DFT results

| crystal | symmetry | functional | electron effective mass [m0] |
|---|---|---|---|
| PaVSiO6 | P312 | r2SCAN | 6.60 |
| C10H8N14Zn | P-1 | r2SCAN+rVV10 | 13.00 |